First-principles data

Within DFT (r2SCAN), Ca3Sc(BO3)3 [Ama2] is found to have a cell volume (Z = 4) of 739.2 Å³. InSbSe3 [Cm] was studied in BEEF-vdW, where its cell volume (10 atoms) equals 291.0 Å³. Within r2SCAN+U+rVV10, Fe(SO4)2 [C2/m] is found to have a cell volume (Z = 2) of 278.7 Å³ and a volume per atom of 12.67 Å³. Within DFT-PBEsol, Zr2PtNi [P2_1/m] is found to have a cell volume of 140.0 Å³ and a number of atoms in the cell of 8. C22H24S4 [P-1] was studied in rVV10 (remark: doubtful: the cell isn't fully relaxed), where its cell volume (Z = 2) equals 981.7 Å³ and its volume per atom equals 9.817 Å³. Ho5ErN6 [C2/m] was studied in DFT (r2SCAN), where its cell volume (Z = 2) equals 341.5 Å³ and its volume per atom equals 14.23 Å³. Within PET-MAD-S 1.6 (machine-learned potential), Pb2CGe [P3m1] is found to have a cell volume (12 atoms) of 303.7 Å³ and a volume per atom of 25.31 Å³. Within vdW-DF-C09, W4S6TeSe [Cm] is found to have a cell volume of 455.3 Å³ and a number of formula units Z of 2. Within vdW-DF3-opt2, Pb2OIF [Cmme] is found to have a cell volume (Z = 4) of 474.4 Å³. Within HSE06+D3, ScBi3Sb2Te9 [P3m1] is found to have a cell volume (Z = 1) of 495.2 Å³. RuPtAgTi [F-43m] was studied in DFT (r2SCAN), where its cell volume (16 atoms) equals 244.6 Å³ and its volume per atom equals 15.29 Å³. Within hybrid DFT (HSE06), AgTaCl6 [R-3] is found to have a cell volume (hexagonal axes, 24 atoms) of 644.4 Å³. Within PET-MAD-S 1.6 (machine-learned potential), Sc4AsBi3 [Cmmm] is found to have a cell volume (16 atoms) of 406.9 Å³. Within DFT (r2SCAN), ZrFe3 [P3m1] is found to have a cell volume (Z = 3) of 171.6 Å³. Within DFT (r2SCAN), CaPtGe2 [Immm] is found to have a cell volume of 629.8 Å³, a number of atoms in the cell of 32 and a volume per atom of 19.68 Å³. Within AM05, TaTi2AlB8 [P6/mmm] is found to have a cell volume (12 atoms) of 102.8 Å³. CdBi2 [I4_122] was studied in PET-MAD-S 1.6 (machine-learned potential), where its cell volume (12 atoms) equals 422.4 Å³. BaSrZrSnO6 [Pmmm] was studied in DFT (r2SCAN), where its cell volume equals 141.4 Å³, its number of atoms in the cell equals 10 and its volume per atom equals 14.14 Å³. Ca2BeP2 [Cmc21] was studied in hybrid DFT (HSE06), where its cell volume (Z = 4) equals 424.4 Å³. Within DFT (LDA), Cu2AgAu [P2/m] is found to have a cell volume of 55.72 Å³ and a number of formula units Z of 1. Hf3TiO8 [Immm] was studied in PBE0, where its cell volume equals 288.0 Å³, its number of formula units Z equals 2 and its volume per atom equals 12.00 Å³. orthorhombic bixbyite manganese(III) oxide was studied in hybrid DFT (HSE06), where its cell volume (Z = 16) equals 834.4 Å³ and its volume per atom equals 10.43 Å³. Tc3As7 [R3] was studied in DFT (r2SCAN), where its cell volume (hexagonal axes, Z = 3) equals 556.2 Å³. Ni7Cu3 [C2/m] was studied in MACE-MPA-0 (machine-learned potential), where its cell volume (20 atoms) equals 224.6 Å³ and its volume per atom equals 11.23 Å³.